| crystal | space group | theory | result |
|---|---|---|---|
| vanadium(V) oxide | P21/c | r²SCAN+U | unit cell volume 375.8 Å³; number of atoms in the cell 28; volume per atom 13.42 Å³ |
| S1 Zr3 | P6322 | MS1 | unit-cell volume (Z = 2) 173.6 Å³ |
| Mg1 S2 | Pnnm | PBEsol | volume of the conventional unit cell (6 atoms) 114.8 Å³ |
| Co4PtNi | P-6m2 | PBEsol | unit cell volume 68.61 Å³; number of formula units Z 1 |
| Cd2 Mg2 Se1 Te3 | Fmm2 | PET-OMAD-S (machine-learned potential) | volume of the unit cell 1024 Å³; number of formula units Z 4 |
| SnSi3Te8 | C2 | r2SCAN | unit-cell volume 870.1 Å³; number of formula units Z 2; volume per atom 36.26 Å³ |
| Lu1 O22 Sr3 Ta7 | P312 | r2SCAN | volume of the unit cell (Z = 1) 428.3 Å³ |
| Al4 S2 Se1 Te1 | P3m1 | PBE+D3(BJ) | unit cell volume 389.1 Å³; number of formula units Z 2 |
| Al1 La1 Pt1 | P21/m | r2SCAN | unit-cell volume 394.6 Å³; number of formula units Z 6; volume per atom 21.92 Å³ |
| Ti2Cr2AlC3 MAX phase | - | r2SCAN | unit-cell volume (Z = 2) 176.0 Å³ |
| Ag2 Ga1 La2 Si1 | P3m1 | BEEF-vdW | unit cell volume 148.0 Å³; number of formula units Z 1 |
| ZnAl2SnN4 | I-4 | PBEsol | unit cell volume 188.9 Å³; number of atoms in the cell 16; volume per atom 11.81 Å³ |
| Lu1 Pd1 | Cmcm | PET-MAD-S 1.6 (machine-learned potential) | volume of the conventional unit cell 166.4 Å³; number of atoms in the cell 8 |
| PtTa2Se6 | C2/m | r²SCAN+D4 | unit cell volume (18 atoms) 407.0 Å³ |
| BaAg2Al2 | P4/nmm | r2SCAN | volume of the unit cell 237.6 Å³; number of formula units Z 2 |
| Cd2 N4 V1 W1 | P-6m2 | MS-B86bl | cell volume 90.58 Å³; number of atoms in the cell 8 |